compound & symmetry & system & method & remark & result \\
\hline
trigonal CaSb$_{2}$O$_{6}$ (10-12) deposited on tetragonal ZnP$_{2}$ (001) & - & - & r2SCAN+rVV10 & - & interfacial work of separation 1.33 J/m2; shortest nearest-neighbor distance across the interface 1.61 Å; potential step due to the interface dipole 0.525 eV \\
Ca2Bi2O2S3 & C2/m & - & r2SCAN with spin–orbit coupling & - & undoped electrical conductivity over relaxation time along the best-conducting direction at 900 K 0.0019 ×10¹⁸ per Ω m s; σ/τ (no doping, second principal direction, T = 900 K) 0.00059 ×10¹⁸ per Ω m s; smallest eigenvalue of the σ/τ tensor at zero doping and 900 K 0.00024 ×10¹⁸ per Ω m s \\
ZrPtIn & F-43m, no. 216 & - & DFT-r2SCAN & - & electronic density of states near the Fermi level (within about 0.2 eV) 1.912 states/eV per atom; average band velocity magnitude at E$_{F}$ 1.627 10⁵ m/s \\
K4Be4AsP3 & Imm2 & - & PET-MAD-S 1.6 (machine-learned potential) & - & frequency of the lowest Γ-point optical mode (negative values denote imaginary frequencies) 83.10 1/cm \\
Ti$_{2}$CoRh$_{2}$CuAl$_{2}$ & P-4m2, no. 115 & - & DFT-r2SCAN & - & volume per atom 13.6 Å^3/atom \\
Zn$_{4}$S$_{2}$SeTe & I-4, no. 82 & - & DFT-HSE06 & - & calculated VBM–CBM gap 2.53 eV \\
Y$_{2}$W$_{2}$O$_{9}$ & Pbcn, no. 60 & - & DFT-r2SCAN & - & Y 4d electron count per atom (filled states) 1.2; occupied Y 4d band center relative to the valence band maximum -2.36 eV; W 5d electron count per atom (filled states) 3.1; occupied W 5d band center relative to the valence band maximum -4.79 eV; O 2p electron count per atom (filled states) 4.8; occupied O 2p band center relative to the valence band maximum -2.70 eV \\
4H-carborundum & P6$_{3}$mc, no. 186 & substitutional Sc on the Si site neighboring a Si monovacancy & DFT-HSE06 & Sc_Si–v_Si(-1) can rearrange into a lower defect; Sc_Si–v_Si can rearrange into a lower defect; v_Si can rearrange into a lower defect & complex binding energy (E$_{F}$ at midgap, energy cost of separating the pair) -0.03 eV \\
spinel manganese thiochromite & Fd-3m, no. 227 & - & PBE+U & - & calculated VBM–CBM gap 0.86 eV \\
trigonal Ti$_{3}$O (10-10) deposited on orthorhombic AlGaN$_{2}$ (010) [wurtzite (10-10)] & - & - & r2SCAN+rVV10 & this method failed a lab check: work of separation & interfacial work of separation 3.19 J/m2 \\
monoclinic Cu$_{2}$SiS$_{3}$ & Cc, no. 9 & holes & HSE06 with spin–orbit coupling & - & Seebeck coefficient (1e+18 cm⁻³ doping, 900 K) 768 uV/K; Seebeck coefficient (1e+19 cm⁻³ doping, 900 K) 570 uV/K; Seebeck coefficient (1e+20 cm⁻³ doping, 900 K) 372 uV/K; Seebeck coefficient (1e+21 cm⁻³ doping, 900 K) 186 uV/K \\
ScGaAlN$_{3}$ & P3m1, no. 156 & under biaxial strain of -0.75% in the (0001) plane & DFT (LDA) & - & calculated lowest direct bandgap 1.810 eV \\